r2SCAN run on La3Pd (Pnma, No. 62) finished: formation energy per atom = -0.45 eV per atom
r2SCAN run on Y2Co3Al (P63/mmc, No. 194) finished: mean Bader basin volume V_Bader of Y = 15.2 Å³, mean Bader basin volume V_Bader of Co = 18.1 Å³, mean Bader basin volume V_Bader of Al = 16.0 Å³
r2SCAN run on YbGa4 (C2/m, No. 12) finished: electronic density of states N(E_F) with SO coupling = 0.37 per eV per atom
r2SCAN+U run on NaVH3BP2O10 (C2/c, No. 15) finished: hole effective mass at 7° from the a axis = 43 m_0
r2SCAN and r2SCAN+rVV10 run on Cu2SO4 (Fddd) finished: maximum polar-mode LO frequency ω_LO = 1184 1/cm
r2SCAN shifted to the HSE06 gap+SOC run on BaSrBiSbO6 (P-1) finished: static refractive index n(0) = 2.17, high-frequency dielectric constant = 4.70, refractive index n (λ = 589 nm) = 2.27, birefringence Δn at long wavelengths = 0.028, double refraction for 589 nm light = 0.033, Abbe value = 15
r2SCAN run on SrMgAlNbO6 (F-43m, No. 216) (remark: doubtful) finished: directionally averaged hole effective mass (harmonic mean) = 1.262 m_0
r2SCAN run on La2AgSi3 (Fmmm, No. 69) finished: density of states at the Fermi level = 0.27 per eV per atom